DFT results

Q: What does r2SCAN meta-GGA give for Ga3In4As4Sb3 [R3m]?
A: The lattice constant a is 4.329 Å, the lattice constant c is 74.17 Å, the density is 5.519 g/cm³, the mean distance to the nearest neighbour is 2.567 Å, the shortest distance from In to its first shell of neighbours is 2.645 Å and the longest distance from In to its first shell of neighbours is 2.838 Å.

Task: estimate the r2SCAN meta-GGA result for Ta2Pb [I4/mmm] (-2.4% isotropic strain within the (110) plane).
Answer: lattice constant a 3.564 Å, lattice constant c 9.041 Å, density 16.47 g/cm³, mean distance to the nearest neighbour 2.857 Å, shortest distance from Pb to its first shell of neighbours 2.931 Å and longest distance from Pb to its first shell of neighbours 3.016 Å

Task: estimate the r2SCAN meta-GGA result for CaRh2GaSi [I4mm].
Answer: lattice constant a 4.149 Å, lattice constant c 10.09 Å, density 6.574 g/cm³ and mean distance to the nearest neighbour 2.538 Å

Q: What does r2SCAN meta-GGA give for the point defect Si_{As} in In3AsS3 [P1] (1 out of 4)?
A: The lattice constant a is 4.013 Å, the lattice constant b is 7.215 Å, the lattice constant c is 7.209 Å, the mean distance from the doped site to its 4 nearest neighbours is 2.562 Å and the change in volume per atom is 0.229 %.